Calculated properties

r2SCAN+SOC predicts that holes in AgGaGeSe4 (I-4) has an absolute Seebeck coefficient S(T = 600 K) at doping level N = 1e+18 cm⁻³ of 791 uV/K, an absolute Seebeck coefficient S(T = 600 K) at doping level N = 1e+19 cm⁻³ of 593 uV/K, an absolute Seebeck coefficient S(T = 600 K) at doping level N = 1e+20 cm⁻³ of 394 uV/K and an absolute Seebeck coefficient S(T = 600 K) at doping level N = 1e+21 cm⁻³ of 194 uV/K.
r2SCAN+SOC gives electron transport in Sr3W2O9 (#15) an absolute Seebeck coefficient S(T = 600 K) at doping level N = 1e+18 cm⁻³ of -643 uV/K, an absolute Seebeck coefficient S(T = 600 K) at doping level N = 1e+19 cm⁻³ of -445 uV/K, an absolute Seebeck coefficient S(T = 600 K) at doping level N = 1e+20 cm⁻³ of -256 uV/K and an absolute Seebeck coefficient S(T = 600 K) at doping level N = 1e+21 cm⁻³ of -115 uV/K.
HSE06+SOC gives electron transport in ScRh3C (#221) an absolute Seebeck coefficient S(T = 600 K) at doping level N = 1e+18 cm⁻³ of 37 uV/K, an absolute Seebeck coefficient S(T = 600 K) at doping level N = 1e+19 cm⁻³ of 31 uV/K, an absolute Seebeck coefficient S(T = 600 K) at doping level N = 1e+20 cm⁻³ of -23 uV/K and an absolute Seebeck coefficient S(T = 600 K) at doping level N = 1e+21 cm⁻³ of -74 uV/K.
HSE gives electron transport in Dy2O2(CN2) (#164) an absolute Seebeck coefficient S(T = 600 K) at doping level N = 1e+18 cm⁻³ of -552 uV/K, an absolute Seebeck coefficient S(T = 600 K) at doping level N = 1e+19 cm⁻³ of -355 uV/K, an absolute Seebeck coefficient S(T = 600 K) at doping level N = 1e+20 cm⁻³ of -173 uV/K and an absolute Seebeck coefficient S(T = 600 K) at doping level N = 1e+21 cm⁻³ of -71 uV/K.
HSE06+SOC gives p-type conduction in C10H18O4Pb (#2) an absolute Seebeck coefficient S(T = 600 K) at doping level N = 1e+18 cm⁻³ of 695 uV/K, an absolute Seebeck coefficient S(T = 600 K) at doping level N = 1e+19 cm⁻³ of 497 uV/K, an absolute Seebeck coefficient S(T = 600 K) at doping level N = 1e+20 cm⁻³ of 298 uV/K and an absolute Seebeck coefficient S(T = 600 K) at doping level N = 1e+21 cm⁻³ of 96 uV/K.
HSE06+SOC gives electron transport in magnesium metaniobate (MgNb2O6) (#136) an absolute Seebeck coefficient S(T = 600 K) at doping level N = 1e+18 cm⁻³ of -728 uV/K, an absolute Seebeck coefficient S(T = 600 K) at doping level N = 1e+19 cm⁻³ of -529 uV/K, an absolute Seebeck coefficient S(T = 600 K) at doping level N = 1e+20 cm⁻³ of -331 uV/K and an absolute Seebeck coefficient S(T = 600 K) at doping level N = 1e+21 cm⁻³ of -136 uV/K.
HSE06+SOC predicts that electron transport in Ca3Al2Ge2 (#71) has an absolute Seebeck coefficient S(T = 600 K) at doping level N = 1e+18 cm⁻³ of -2 uV/K, an absolute Seebeck coefficient S(T = 600 K) at doping level N = 1e+19 cm⁻³ of -2 uV/K, an absolute Seebeck coefficient S(T = 600 K) at doping level N = 1e+20 cm⁻³ of -1 uV/K and an absolute Seebeck coefficient S(T = 600 K) at doping level N = 1e+21 cm⁻³ of 2 uV/K.
r2SCAN+SOC gives p-type conduction in Ca2Zr7O16 (#148) an absolute Seebeck coefficient S(T = 600 K) at doping level N = 1e+18 cm⁻³ of 724 uV/K, an absolute Seebeck coefficient S(T = 600 K) at doping level N = 1e+19 cm⁻³ of 526 uV/K, an absolute Seebeck coefficient S(T = 600 K) at doping level N = 1e+20 cm⁻³ of 327 uV/K and an absolute Seebeck coefficient S(T = 600 K) at doping level N = 1e+21 cm⁻³ of 133 uV/K.
r2SCAN+SOC predicts that p-type conduction in CsK(ClO4)2 (#166) (remark: The holes are so heavy that they may hop rather than move in bands, which the calculation assumes) has an absolute Seebeck coefficient S(T = 600 K) at doping level N = 1e+18 cm⁻³ of 896 uV/K, an absolute Seebeck coefficient S(T = 600 K) at doping level N = 1e+19 cm⁻³ of 698 uV/K, an absolute Seebeck coefficient S(T = 600 K) at doping level N = 1e+20 cm⁻³ of 499 uV/K and an absolute Seebeck coefficient S(T = 600 K) at doping level N = 1e+21 cm⁻³ of 301 uV/K.
r2SCAN+SOC predicts that p-type conduction in ScInO3 (#62) has an absolute Seebeck coefficient S(T = 600 K) at doping level N = 1e+18 cm⁻³ of 695 uV/K, an absolute Seebeck coefficient S(T = 600 K) at doping level N = 1e+19 cm⁻³ of 497 uV/K, an absolute Seebeck coefficient S(T = 600 K) at doping level N = 1e+20 cm⁻³ of 303 uV/K and an absolute Seebeck coefficient S(T = 600 K) at doping level N = 1e+21 cm⁻³ of 139 uV/K.
r2SCAN+SOC predicts that p-type conduction in Y(SeO4)F (#12) (remark: The holes are so heavy that they may hop rather than move in bands, which the calculation assumes) has an absolute Seebeck coefficient S(T = 600 K) at doping level N = 1e+18 cm⁻³ of 829 uV/K, an absolute Seebeck coefficient S(T = 600 K) at doping level N = 1e+19 cm⁻³ of 631 uV/K, an absolute Seebeck coefficient S(T = 600 K) at doping level N = 1e+20 cm⁻³ of 432 uV/K and an absolute Seebeck coefficient S(T = 600 K) at doping level N = 1e+21 cm⁻³ of 232 uV/K.
r2SCAN+SOC gives p-type conduction in silver hexafluorotantalate (AgTaF6) (#148) (remark: The holes are so heavy that they may hop rather than move in bands, which the calculation assumes) an absolute Seebeck coefficient S(T = 600 K) at doping level N = 1e+18 cm⁻³ of 881 uV/K, an absolute Seebeck coefficient S(T = 600 K) at doping level N = 1e+19 cm⁻³ of 682 uV/K, an absolute Seebeck coefficient S(T = 600 K) at doping level N = 1e+20 cm⁻³ of 484 uV/K and an absolute Seebeck coefficient S(T = 600 K) at doping level N = 1e+21 cm⁻³ of 284 uV/K.